First-principles data

compound	space group	case	theory	net magnetic moment μ [Bohr magnetons per atom]
CrGaRu2	Fm-3m, no. 225	-	PBEsol+SOC	0.29
CoNa2O8RaV2	P-3, no. 147	-	r2SCAN+U	0.21
Cs2N5O15Pt	P3_221, no. 154	-	DFT-r2SCAN	0.04
6H-perovskite Ba3O9Ru2Zn	-	-	DFT-r2SCAN	0.00
MoNa3O4	I-42m, no. 121	cell parameters taken from Na3CrO4	TASK	0.12
BaCa4Rh	C2/c, no. 15	-	DFT-r2SCAN	0.12
O4SnZr	P2/c, no. 13	-	DFT-PBEsol	0.00
InP5Zn4	Pm, no. 6	-	r2SCAN+rVV10	0.00